crystal & symmetry & theory & result \\
\hline
O5SbY2 & No. 2 & r2SCAN+rVV10 & unit cell volume 867.2 Å³; number of formula units Z 8 \\
B2NiW & No. 62 & PBE & volume of the unit cell (16 atoms) 148.2 Å³ \\
Ag2InGaTe4 & I-4 & r2SCAN+rVV10 & volume of the unit cell 508.3 Å³; number of formula units Z 2; volume per atom 31.77 Å³ \\
LiSe2Y & No. 186 & r2SCAN+rVV10 & unit-cell volume (8 atoms) 200.0 Å³ \\
ordered Ba0.8Sr0.2Te & No. 166 & PET-MAD-S 1.6 (machine-learned potential) & unit cell volume (hexagonal axes, 30 atoms) 1271 Å³ \\
SnPtS4 & P2/m & PBE+D3(BJ) & unit cell volume 120.2 Å³; number of formula units Z 1 \\
CoRh7Ru6 & No. 156 & PBE & unit cell volume (14 atoms) 192.3 Å³; volume per atom 13.73 Å³ \\
AsIn3PSb & No. 8 & PBEsol & volume of the unit cell 702.7 Å³; number of atoms in the cell 24 \\
Sr3CuZnN3 & I4mm & r2SCAN & volume of the conventional unit cell (Z = 2) 295.7 Å³ \\
NiOsS4 & No. 14 & r2SCAN & cell volume V 181.8 Å³; number of atoms in the cell 12 \\
FeCoPd5 & R3m & PBEsol & unit cell volume (hexagonal axes) 287.8 Å³; number of atoms in the cell 21 \\
OsSSb & No. 14 & PET-MAD-S 1.6 (machine-learned potential) & unit-cell volume 225.3 Å³; number of formula units Z 4; volume per atom 18.78 Å³ \\
δ-CuTi & No. 123 & PBE & unit cell volume 28.68 Å³; number of formula units Z 1; volume per atom 14.34 Å³ \\
Nb2V & No. 164 & PET-OMat-S (machine-learned potential) & unit-cell volume (Z = 1) 50.46 Å³; volume per atom 16.82 Å³ \\
S3Sc2 & No. 15 & PET-OMAD-S (machine-learned potential) & unit cell volume (Z = 4) 408.8 Å³; volume per atom 20.44 Å³ \\
As2Ga3Sb & No. 156 & SCAN & unit cell volume 148.2 Å³; number of atoms in the cell 6 \\